{"formula": "Li6MgCl8", "sg": "Fm-3m", "xc": "DFT-LDA", "volume of the unit cell [Å³]": 989.9, "number of formula units Z": 4, "volume per atom [Å³]": 16.50}
{"formula": "Cu2Al", "sg": "I41/amd", "xc": "EAM (force field)", "conventional cell volume (Z = 8) [Å³]": 294.4, "volume per atom [Å³]": 12.27}
{"formula": "LuGaAlSi2", "sg": "P3m1", "xc": "r2SCAN meta-GGA", "cell volume V (5 atoms) [Å³]": 96.60}
{"formula": "PdAlO2", "sg": "P63/mmc", "xc": "r2SCAN meta-GGA", "volume of the unit cell (Z = 2) [Å³]": 82.88, "volume per atom [Å³]": 10.36}
{"formula": "Ca2TiVO6", "sg": "P4/mmm", "xc": "DFT (PBEsol)", "unit cell volume [Å³]": 109.9, "number of atoms in the cell": 10, "volume per atom [Å³]": 10.99}
{"formula": "SrCa3Au4As4", "sg": "C2/m", "xc": "r2SCAN meta-GGA", "volume of the conventional unit cell [Å³]": 551.5, "number of atoms in the cell": 24}
{"formula": "fluorite-type GeO2", "xc": "SevenNet-l3i5 (machine-learned potential)", "cell volume [Å³]": 114.6, "number of formula units Z": 4}
{"formula": "YSc5N6", "sg": "Pmmm", "xc": "MACE-MPA-0 (machine-learned potential)", "unit cell volume (Z = 1) [Å³]": 145.4}
{"formula": "Th2Zn17-type Gd2Co17", "xc": "r2SCAN meta-GGA", "cell volume (hexagonal axes, 57 atoms) [Å³]": 719.9}
{"formula": "Rb3AuI2", "sg": "I4/mmm", "xc": "r²SCAN+D4", "volume of the conventional unit cell (12 atoms) [Å³]": 568.8, "volume per atom [Å³]": 47.40}
{"formula": "InI", "sg": "Cmcm", "xc": "r²SCAN+rVV10+SOC", "volume of the conventional unit cell (Z = 4) [Å³]": 287.7}
{"formula": "Gd15MoO24", "sg": "R-3", "xc": "HSE06 hybrid DFT", "cell volume V (hexagonal axes) [Å³]": 1859, "number of atoms in the cell": 120}
{"formula": "CuHf2As3", "sg": "P-4m2", "xc": "r2SCAN meta-GGA", "unit-cell volume (6 atoms) [Å³]": 108.0}
{"formula": "VWSi4", "sg": "P4/mmm", "xc": "DFT (PBEsol)", "unit cell volume (Z = 1) [Å³]": 78.08}
{"formula": "LuPdGe", "sg": "Pnma", "xc": "r2SCAN meta-GGA", "unit cell volume [Å³]": 222.1, "number of atoms in the cell": 12}
{"formula": "LuCrO3", "sg": "Pnma", "xc": "r²SCAN+U", "unit cell volume [Å³]": 212.8, "number of atoms in the cell": 20}